UAuSn (P-6m2) by DFT-r2SCAN -> average volume per atom 24 Å^3/atom